First-principles data

Crystal, Symmetry, Functional, Result
orthorhombic SnTaS3, "Pnma, no. 62", r2SCAN+rVV10, E_hull 62 meV per atom; cohesive energy per atom 5.08 eV/atom; total DOS at the Fermi energy 0.38 per eV per atom; band value of the electronic specific heat coefficient 4.45 mJ/(mol K²); crystallographic density Dx 6.09 g/cc; E_form (SOC) -0.870 eV/atom
Mn2CoGe, Imm2, DFT (r2SCAN), E_hull 76 meV per atom; cohesive energy per atom 3.90 eV/atom; total DOS at the Fermi energy 0.56 per eV per atom; band value of the electronic specific heat coefficient 5.28 mJ/(mol K²); crystallographic density Dx 7.65 g/cc
tetragonal Ti5Rh, "P4/mmm, no. 123", DFT (r2SCAN), E_hull 50 meV per atom; cohesive energy per atom 5.09 eV/atom; total DOS at the Fermi energy 0.78 per eV per atom; band value of the electronic specific heat coefficient 10.98 mJ/(mol K²); crystallographic density Dx 5.77 g/cc
YScMg2Pd4, R-3m, DFT (r2SCAN), E_hull 20 meV per atom; cohesive energy per atom 4.30 eV/atom; total DOS at the Fermi energy 0.51 per eV per atom; band value of the electronic specific heat coefficient 9.60 mJ/(mol K²); crystallographic density Dx 7.04 g/cc
tetragonal GaSnBi, "I4mm, no. 107", r2SCAN+rVV10, E_hull 185 meV per atom; cohesive energy per atom 2.83 eV/atom; total DOS at the Fermi energy 0.43 per eV per atom; band value of the electronic specific heat coefficient 3.03 mJ/(mol K²); crystallographic density Dx 8.68 g/cc; E_form (SOC) 0.192 eV/atom
SrRh2Sn, P63/mmc, DFT (r2SCAN), E_hull 70 meV per atom; cohesive energy per atom 4.47 eV/atom; total DOS at the Fermi energy 0.34 per eV per atom; band value of the electronic specific heat coefficient 3.20 mJ/(mol K²); crystallographic density Dx 7.47 g/cc; E_form (SOC) -0.487 eV/atom
orthorhombic Y2AuGa, "Amm2, no. 38", DFT (r2SCAN), E_hull 32 meV per atom; cohesive energy per atom 4.45 eV/atom; total DOS at the Fermi energy 0.58 per eV per atom; band value of the electronic specific heat coefficient 5.44 mJ/(mol K²); crystallographic density Dx 7.74 g/cc; E_form (SOC) -0.850 eV/atom
monoclinic SrLaC4, "C2/m, no. 12", DFT (r2SCAN), E_hull 25 meV per atom; cohesive energy per atom 6.24 eV/atom; total DOS at the Fermi energy 0.19 per eV per atom; band value of the electronic specific heat coefficient 2.64 mJ/(mol K²); crystallographic density Dx 4.25 g/cc
tetragonal BaSr2Al, "P4mm, no. 99", DFT (r2SCAN), E_hull 62 meV per atom; cohesive energy per atom 2.38 eV/atom; total DOS at the Fermi energy 0.50 per eV per atom; band value of the electronic specific heat coefficient 4.68 mJ/(mol K²); crystallographic density Dx 3.08 g/cc
monoclinic HfZr2Pd2Cu2As4, "Pm, no. 6", DFT (r2SCAN), E_hull 73 meV per atom; cohesive energy per atom 4.85 eV/atom; total DOS at the Fermi energy 0.38 per eV per atom; band value of the electronic specific heat coefficient 9.9 mJ/(mol K²); crystallographic density Dx 8.56 g/cc; E_form (SOC) -0.738 eV/atom
orthorhombic CoPt14Zn, "Amm2, no. 38", DFT (r2SCAN), E_hull 57 meV per atom; cohesive energy per atom 5.45 eV/atom; total DOS at the Fermi energy 1.27 per eV per atom; band value of the electronic specific heat coefficient 47.8 mJ/(mol K²); crystallographic density Dx 19.73 g/cc; E_form (SOC) -0.083 eV/atom
orthorhombic Ac4GaCl5, "Immm, no. 71", r2SCAN+rVV10, E_hull 114 meV per atom; cohesive energy per atom 4.49 eV/atom; total DOS at the Fermi energy 0.42 per eV per atom; band value of the electronic specific heat coefficient 9.8 mJ/(mol K²); crystallographic density Dx 5.81 g/cc; E_form (SOC) -1.982 eV/atom
Zr3IrPdAuZn3, P-6, DFT (r2SCAN), E_hull 0.0 meV per atom; cohesive energy per atom 4.68 eV/atom; total DOS at the Fermi energy 0.48 per eV per atom; band value of the electronic specific heat coefficient 10.26 mJ/(mol K²); crystallographic density Dx 10.18 g/cc; E_form (SOC) -0.671 eV/atom
tetragonal TiPd9Zn2, "P4/mmm, no. 123", DFT (r2SCAN), E_hull 38 meV per atom; cohesive energy per atom 4.16 eV/atom; total DOS at the Fermi energy 0.84 per eV per atom; band value of the electronic specific heat coefficient 23.8 mJ/(mol K²); crystallographic density Dx 10.76 g/cc
La4SiBr6, Pbam, r2SCAN+rVV10, E_hull 44 meV per atom; cohesive energy per atom 4.67 eV/atom; total DOS at the Fermi energy 0.38 per eV per atom; band value of the electronic specific heat coefficient 9.7 mJ/(mol K²); crystallographic density Dx 4.11 g/cc
rhombohedral Y2Rh3Ge, "R-3m, no. 166", DFT (r2SCAN), E_hull 0.0 meV per atom; cohesive energy per atom 5.67 eV/atom; total DOS at the Fermi energy 0.53 per eV per atom; band value of the electronic specific heat coefficient 7.50 mJ/(mol K²); crystallographic density Dx 8.77 g/cc
cubic ZrIrPdIn, "F-43m, no. 216", DFT (r2SCAN), E_hull 51 meV per atom; cohesive energy per atom 5.55 eV/atom; total DOS at the Fermi energy 0.56 per eV per atom; band value of the electronic specific heat coefficient 5.32 mJ/(mol K²); crystallographic density Dx 11.96 g/cc; E_form (SOC) -0.715 eV/atom
orthorhombic Gd3Zn11, "Immm, no. 71", DFT (r2SCAN), E_hull 0.0 meV per atom; cohesive energy per atom 2.37 eV/atom; total DOS at the Fermi energy 0.44 per eV per atom; band value of the electronic specific heat coefficient 14.4 mJ/(mol K²); crystallographic density Dx 7.98 g/cc
orthorhombic CaAuZn3, "Cmcm, no. 63", DFT (r2SCAN), E_hull 38 meV per atom; cohesive energy per atom 2.39 eV/atom; total DOS at the Fermi energy 0.43 per eV per atom; band value of the electronic specific heat coefficient 5.10 mJ/(mol K²); crystallographic density Dx 7.50 g/cc; E_form (SOC) -0.418 eV/atom
orthorhombic Zr2TiPd3, "Cmmm, no. 65", DFT (r2SCAN), E_hull 92 meV per atom; cohesive energy per atom 5.29 eV/atom; total DOS at the Fermi energy 0.70 per eV per atom; band value of the electronic specific heat coefficient 9.90 mJ/(mol K²); crystallographic density Dx 8.59 g/cc
orthorhombic Ba6PS4, "Cmcm, no. 63", r2SCAN+rVV10, E_hull 46 meV per atom; cohesive energy per atom 4.69 eV/atom; total DOS at the Fermi energy 0.20 per eV per atom; band value of the electronic specific heat coefficient 5.3 mJ/(mol K²); crystallographic density Dx 4.31 g/cc
cubic Y6Mg23Ge, "Fm-3m, no. 225", DFT (r2SCAN), E_hull 0.0 meV per atom; cohesive energy per atom 2.43 eV/atom; total DOS at the Fermi energy 0.53 per eV per atom; band value of the electronic specific heat coefficient 37.2 mJ/(mol K²); crystallographic density Dx 2.64 g/cc
tetragonal In9SnTe6, "I4/m, no. 87", r2SCAN+rVV10, E_hull 91 meV per atom; cohesive energy per atom 2.88 eV/atom; total DOS at the Fermi energy 0.28 per eV per atom; band value of the electronic specific heat coefficient 10.6 mJ/(mol K²); crystallographic density Dx 6.64 g/cc; E_form (SOC) -0.232 eV/atom
orthorhombic Rh2Pd2Pt, "Cmcm, no. 63", DFT (r2SCAN), E_hull 17 meV per atom; cohesive energy per atom 4.96 eV/atom; total DOS at the Fermi energy 1.50 per eV per atom; band value of the electronic specific heat coefficient 17.65 mJ/(mol K²); crystallographic density Dx 14.05 g/cc; E_form (SOC) -0.010 eV/atom
monoclinic RhIr, "C2/m, no. 12", DFT (r2SCAN), E_hull 62 meV per atom; cohesive energy per atom 6.25 eV/atom; total DOS at the Fermi energy 1.27 per eV per atom; band value of the electronic specific heat coefficient 5.98 mJ/(mol K²); crystallographic density Dx 17.5 g/cc; E_form (SOC) 0.022 eV/atom
hexagonal NiPdSi, "P-62m, no. 189", DFT (r2SCAN), E_hull 41 meV per atom; cohesive energy per atom 5.08 eV/atom; total DOS at the Fermi energy 0.23 per eV per atom; band value of the electronic specific heat coefficient 1.65 mJ/(mol K²); crystallographic density Dx 8.60 g/cc
WCo3, Pm-3m, DFT (r2SCAN), E_hull 147 meV per atom; cohesive energy per atom 5.39 eV/atom; total DOS at the Fermi energy 0.32 per eV per atom; band value of the electronic specific heat coefficient 3.04 mJ/(mol K²); crystallographic density Dx 13.22 g/cc; E_form (SOC) 0.151 eV/atom
CeFe4As12, Im-3, DFT (r2SCAN), E_hull 0.0 meV per atom; cohesive energy per atom 3.69 eV/atom; total DOS at the Fermi energy 0.07 per eV per atom; band value of the electronic specific heat coefficient 2.9 mJ/(mol K²); crystallographic density Dx 7.42 g/cc
La6Fe2Zn, Immm, DFT (r2SCAN), E_hull 102 meV per atom; cohesive energy per atom 3.80 eV/atom; total DOS at the Fermi energy 0.82 per eV per atom; band value of the electronic specific heat coefficient 17.37 mJ/(mol K²); crystallographic density Dx 6.36 g/cc
orthorhombic La2FeO5, "Pnma, no. 62", r2SCAN+U, E_hull 82 meV per atom; total DOS at the Fermi energy 0.09 per eV per atom; band value of the electronic specific heat coefficient 1.68 mJ/(mol K²); crystallographic density Dx 5.66 g/cc
rhombohedral YMg2Au2Zn2, "R-3m, no. 166", DFT (r2SCAN), E_hull 40 meV per atom; cohesive energy per atom 3.01 eV/atom; total DOS at the Fermi energy 0.45 per eV per atom; band value of the electronic specific heat coefficient 7.42 mJ/(mol K²); crystallographic density Dx 8.03 g/cc; E_form (SOC) -0.555 eV/atom
Zr2Ti3Bi2, C2/m, DFT (r2SCAN), E_hull 78 meV per atom; cohesive energy per atom 4.55 eV/atom; total DOS at the Fermi energy 0.45 per eV per atom; band value of the electronic specific heat coefficient 7.35 mJ/(mol K²); crystallographic density Dx 8.10 g/cc; E_form (SOC) -0.236 eV/atom